Computed values

Calculations on Bi (0001) in contact with Li₂SiO₃ (100) with r2SCAN+rVV10 yield an interface spacing of 3.10 Å.
With rev-vdW-DF2, we obtain for a sheet of HfS₂Br₂ [C2/m] (2 layers thick) a surface ionisation energy of 6.2 eV.
Calculations on Fe2Pt3Ag [P4/mmm] with DFT-r2SCAN yield an elastic constant C11 of 291 GPa, an elastic constant C12 of 111 GPa, an elastic constant C13 of 166 GPa, an elastic constant C33 of 251 GPa, an elastic constant C44 of 76.5 GPa and an elastic constant C66 of 40.3 GPa.
With DFT-r2SCAN, we obtain for lanthanum disilicide (LaSi₂) [P6/mmm] a ρ_ph(300 K) along the best-conducting direction (r2SCAN) of 25.17 μΩ cm, a ratio of the largest to the smallest principal resistivity calculated with r2SCAN of 2.57, an electrical resistivity due to phonon scattering at 77 K, calculated with Ziman's formula and the r2SCAN functional of 4.84 μΩ cm, a phonon-limited temperature coefficient of resistivity α (r2SCAN, 300 K) of 0.374 % per K, an electron transport lifetime τ_tr at 300 K (Drude model, r2SCAN) of 4.0 fs and a Drude plasma frequency calculated with r2SCAN of 6.19 eV.